Simulation summary

With r2SCAN+U, we obtain for RbMgNiF6 (Imma) a shear modulus G of 32 GPa and a Young modulus of 82 GPa.
With DFT-r2SCAN, we obtain for Sr5Zn2Bi (I4/mcm) a shear modulus G of 8.2 GPa, a Young modulus of 22.2 GPa, a transverse contraction ratio of 0.35, a density of 4.45 g/cc, an incompressibility K of 24.7 GPa and an A^U of 19.
Calculations on SmThN2 (R-3m) with DFT-r2SCAN yield a shear modulus G of 98 GPa and a Young modulus of 246 GPa.
Calculations on Y₂GaGe₂ (#127) with DFT-r2SCAN yield a shear modulus G of 24.6 GPa, a Young modulus of 66.3 GPa, a transverse contraction ratio of 0.35, a density of 6.01 g/cc, an incompressibility K of 72.1 GPa and an A^U of 9.9.
Calculations on Gd₃YV₄O₁₆ (#21) with DFT-r2SCAN yield a shear modulus G of 50 GPa and a Young modulus of 133 GPa.
Calculations on Cd₄AsTe₂I (#121) with r2SCAN+rVV10 yield a shear modulus G of 11.7 GPa, a Young modulus of 31.9 GPa, a transverse contraction ratio of 0.36, a density of 5.55 g/cc, an incompressibility K of 39.0 GPa and an A^U of 1.1.
With DFT-r2SCAN, we obtain for Hf6NiGa2 (P-62m) a shear modulus G of 72.8 GPa, a Young modulus of 184 GPa, a transverse contraction ratio of 0.26, a density of 12.2 g/cc, an incompressibility K of 129 GPa and an A^U of 0.07.
With DFT-r2SCAN, we obtain for Ir₃ZnB₂ (#51) a shear modulus G of 99.9 GPa, a Young modulus of 264 GPa, a transverse contraction ratio of 0.32, a density of 15.6 g/cc, an incompressibility K of 243 GPa and an A^U of 1.1.
Calculations on Mg₈RhSn₂ (#71) with DFT-r2SCAN yield a shear modulus G of 21.5 GPa, a Young modulus of 56.3 GPa, a transverse contraction ratio of 0.31, a density of 3.80 g/cc, an incompressibility K of 48.2 GPa and an A^U of 1.3.
Calculations on Cd₄TeSe₂S (#121) with r2SCAN+rVV10 yield a shear modulus G of 15 GPa and a Young modulus of 40 GPa.
Calculations on BiB₄O₆(OH)₃ (#2) with r2SCAN+rVV10 yield a shear modulus G of 25.8 GPa, a Young modulus of 64.9 GPa, a transverse contraction ratio of 0.26, a density of 3.91 g/cc, an incompressibility K of 36.5 GPa and an A^U of 3.1.
With DFT-r2SCAN, we obtain for Ta₄NbSi₃ (#140) a shear modulus G of 121 GPa and a Young modulus of 308 GPa.
With r2SCAN+rVV10, we obtain for Cu₂BeSiTe₄ (#121) a shear modulus G of 31.6 GPa, a Young modulus of 81.0 GPa, a transverse contraction ratio of 0.28, a density of 5.65 g/cc, an incompressibility K of 62.0 GPa and an A^U of 0.61.
Calculations on ScSnS₃ (#148) with r2SCAN+rVV10 yield a shear modulus G of 26 GPa and a Young modulus of 67 GPa.
With DFT-r2SCAN, we obtain for Ag₁₃Zn₂ (#12) a shear modulus G of 29 GPa and a Young modulus of 79 GPa.
With DFT-r2SCAN, we obtain for Sc₈SbAs₃Te₄ (#166) a shear modulus G of 48.3 GPa, a Young modulus of 119 GPa, a transverse contraction ratio of 0.23, a density of 5.34 g/cc, an incompressibility K of 74.7 GPa and an A^U of 0.50.
With DFT-r2SCAN, we obtain for Sr₂AgO₂F₂ (#139) a shear modulus G of 44.5 GPa, a Young modulus of 115 GPa, a transverse contraction ratio of 0.29, a density of 5.41 g/cc, an incompressibility K of 86.0 GPa and an A^U of 1.0.
Calculations on cubic KAlO₂ with DFT-r2SCAN yield a shear modulus G of 41 GPa and a Young modulus of 108 GPa.
Calculations on La₂Ni₂Sn (#127) with DFT-r2SCAN yield a shear modulus G of 25.2 GPa, a Young modulus of 67.6 GPa, a transverse contraction ratio of 0.34, a density of 7.60 g/cc, an incompressibility K of 70.3 GPa and an A^U of 1.3.
With DFT-r2SCAN, we obtain for TiCrB₄ (#71) a shear modulus G of 226 GPa, a Young modulus of 517 GPa, a transverse contraction ratio of 0.15, a density of 4.85 g/cc, an incompressibility K of 237 GPa and an A^U of 0.28.
Calculations on Pb2UO5 (P21/c) with r2SCAN+rVV10 yield a shear modulus G of 21 GPa and a Young modulus of 58 GPa.
Calculations on Na₂CoSn₅ (#5) with DFT-r2SCAN yield a shear modulus G of 19 GPa and a Young modulus of 49 GPa.
With DFT-r2SCAN, we obtain for Mn₃Ni₉Ga₄ (#123) a shear modulus G of 69.3 GPa, a Young modulus of 184 GPa, a transverse contraction ratio of 0.32, a density of 8.58 g/cc, an incompressibility K of 174 GPa and an A^U of 3.5.
With DFT-r2SCAN, we obtain for MgTi₂Mo (#123) a shear modulus G of 37.5 GPa, a Young modulus of 99.7 GPa, a transverse contraction ratio of 0.33, a density of 5.06 g/cc, an incompressibility K of 90.8 GPa and an A^U of 0.89.
Calculations on Zr2Ti2SbAs (I4mm) with DFT-r2SCAN yield a shear modulus G of 63.3 GPa, a Young modulus of 164 GPa, a transverse contraction ratio of 0.29, a density of 6.87 g/cc, an incompressibility K of 132 GPa and an A^U of 0.75.
Calculations on CaSc₄Al₅ (#123) with DFT-r2SCAN yield a shear modulus G of 41.3 GPa, a Young modulus of 103 GPa, a transverse contraction ratio of 0.25, a density of 2.91 g/cc, an incompressibility K of 69.2 GPa and an A^U of 5.9.
With DFT-r2SCAN, we obtain for AgGeO(AsO₄) (#15) a shear modulus G of 44.9 GPa, a Young modulus of 121 GPa, a transverse contraction ratio of 0.35, a density of 6.04 g/cc, an incompressibility K of 128 GPa and an A^U of 3.5.
Calculations on Tb₂Ti₂O₇ (#227) with DFT-r2SCAN yield a shear modulus G of 112 GPa and a Young modulus of 284 GPa.
With r2SCAN+rVV10, we obtain for ZnVAs₂S₆ (#5) a shear modulus G of 22 GPa and a Young modulus of 55 GPa.
With DFT-r2SCAN, we obtain for Ta₄Rh₅Sb₅ (#82) a shear modulus G of 62.6 GPa, a Young modulus of 166 GPa, a transverse contraction ratio of 0.33, a density of 10.6 g/cc, an incompressibility K of 158 GPa and an A^U of 0.14.
Calculations on MgNi₄O₈ (#166) with r2SCAN+U yield a shear modulus G of 73.6 GPa, a Young modulus of 183 GPa, a transverse contraction ratio of 0.24, a density of 4.76 g/cc, an incompressibility K of 106 GPa and an A^U of 1.3.
With r2SCAN+U, we obtain for Bi₂FeSbO₈ (#65) a shear modulus G of 70.0 GPa, a Young modulus of 184 GPa, a transverse contraction ratio of 0.31, a density of 7.60 g/cc, an incompressibility K of 162 GPa and an A^U of 2.2.